| Crystal | Symmetry | Case | Theory | Remark | Result |
|---|---|---|---|---|---|
| RuWHfC | P6̄m2, no. 187 | neutral carbon interstitial, 32-atom cell, chemical potentials of the pure elements | GGA-PBEsol | - | ΔE_f -0.01 eV |
| BiGa₂Sr | P4/mmm, no. 123 | - | vdW-DF3-opt1 | - | cell volume per atom 25.6 Å3/atom |
| AuCoLa₂N | P4/mmm, no. 123 | - | r2SCAN meta-GGA | - | bare intraband plasma frequency ħω_p 3.49 eV; position of the lowest plasmon resonance 10.55 eV; localized surface plasmon resonance quality factor −ε_1/ε_2 at 633 nm 0.16; fraction of incident sunlight absorbed by an opaque specimen 45 %; VLT (10 nm film) 34 %; average interband dielectric loss factor ε″ over the 800–2500 nm band 29 |
| BaAlBrCl4 | C2/m | - | r2SCAN+rVV10 | - | DOS effective mass m_d* of the conduction band 0.53 m_0; effective density of states at the conduction band edge at room temperature 9.7e+18 per cm³; energy offset of the second conduction band from the first 0.59 eV; m_h 5.6 m_0; hole density-of-states effective mass 10 m_0; effective density of states for holes at room temperature 8e+20 per cm³ |
| CaCo₂P₂O₈ | C2/c, no. 15 | - | r2SCAN+U | - | single-crystal elastic constant C46 4.5 GPa |
| SrCa2F | Fd-3m | - | r2SCAN+rVV10 | - | E_form -1.52 eV per atom |
| NaPuMoO₈S | I4̄, no. 82 | - | r2SCAN meta-GGA | - | effective density of states for holes at room temperature 1.8e+21 per cm³; energy separation to the next valence band of the same spin 0.18 eV; ΔE to VB top of opposite spin 2.89 eV |
| Zn₂La₆O₆Te₂Se₃ | I4̄m2, no. 119 | arsenic-for-selenium substitution | the study of a defect in DD-RSH-CAM (on r2SCAN's structures) | - | defect acceptor level above the VBM (DD-RSH-CAM) 0.06 eV; deepest defect level from the nearest band edge (DD-RSH-CAM) 0.06 eV |
| α-AlLi₅O₄ | - | magnesium-for-aluminum substitution | r2SCAN with HSE06 band edges | further charges may be stable | zero-phonon energy for electron capture at a centre of charge 0 4.45 eV; lattice relaxation energy for electron capture by the 0 charge state 1.19 eV; average phonon energy for electron capture in charge state 0 74 meV; lower limit on the Huang–Rhys factor for electron capture by a center of charge 0 16.1; classical energy barrier to non-radiative electron capture by the defect in charge state 0 2.23 eV; E_em (radiative e⁻ capture, initial charge 0) 3.26 eV |
| TiNb₃CN₂ | Immm, no. 71 | - | optB86b-vdW | - | DOS near E_F (about ±0.2 eV) 0.518 states/eV per atom |
| Ca2ZnO3 | Immm | - | rigid-ion Morse (force field) | - | lowest optical phonon frequency at Γ (imaginary shown as negative) -146.5 cm^-1 |
| Li2PuF8 | C2/m | - | r2SCAN shifted to the HSE06 gap | - | theoretical excess of the optical onset over the energy gap 0.30 eV; direct absorption edge (α = 10 μm⁻¹) 3.70 eV; direct optical absorption coefficient α at λ = 589 nm 0.00 per μm; ideal solar conversion efficiency of a 0.5 micron thick PV cell without phonon-assisted absorption 3.2 % |
| half-Heusler TiCoSb | F-43m | Se on Sb's site | r2SCAN with HSE06 band edges | further charges may be stable | ε(0/+1) − E_v 1.37 eV; donor ionization energy (0/+1) 0.03 eV |
| BiRhDy | P6̄2m, no. 189 | - | r2SCAN meta-GGA | - | dip position in the reflection spectrum 540 nm; R at the reflectance dip 42 % |
| IrCa₂Si | Amm2, no. 38 | - | LDA+SOC | doubtful: it includes the strain energy of another functional's geometry | E_form -0.57 eV per atom |
| Cu2ZnSnSe3S | P1 | - | r2SCAN meta-GGA | - | cell volume per atom 22.2 Å3/atom |
| Zn₄PtSr | P6̄m2, no. 187 | - | r2SCAN meta-GGA | - | theoretical VBM–CBM gap 0.00 eV |
| Zn₅Rh₆Hf | Cmmm, no. 65 | - | r2SCAN meta-GGA | - | bulk resistivity times mean free path along the axis where the product is largest 15.8 ×10⁻¹⁶ Ω m² |
| La3RhPd2In3 | P-62m | - | r2SCAN meta-GGA | - | σ_abs/V for a small spherical nanoparticle in water at λ = 400–700 nm 18 μm²/μm³; σ_abs/V for a small spherical nanoparticle in water at λ = 700–1350 nm 6.9 μm²/μm³ |
| ZnHoCsTe₃ | Cmcm, no. 63 | - | r2SCAN+rVV10 | - | phonon cut-off frequency ν_max 198 cm^-1; highest zone-centre LO frequency 198 cm^-1; average phonon frequency ⟨ω⟩ 96 cm^-1; Debye temperature Θ_D based on the mean phonon frequency ⟨ω⟩ 184 K; largest phonon DOS gap 0 cm^-1; ZPE 17.9 meV atom⁻¹ |
| GaFeY | C2/m, no. 12 | - | r2SCAN meta-GGA | - | theoretical VBM–CBM gap 0.00 eV |
| breyite (CaSiO₃) | - | vacancy on the oxygen sublattice, Wyck. 2i, x/a = 0.41, y/b = 0.38, z/c = 0.41 | r2SCAN with HSE06 band edges | further charges may be stable | 0–0 transition energy for hole capture starting from charge state +1 3.32 eV; reorganisation energy λ for hole capture by a centre of charge +1 3.02 eV |
| Co₃Ge₂S₂ | R3̄m, no. 166 | - | AM05 | - | total magnetic moment per atom 0.02 μB per atom |
| ThSr₃S₇ | Imm2, no. 44 | - | r2SCAN+rVV10 | - | EFG tensor eigenvalue V_zz for Th 13.2 ×10²¹ V/m²; asymmetry parameter of the electric field gradient at Th 0.87; magnitude of e²qQ/h at the Th site 992 MHz; highest Th NQR frequency 268 MHz |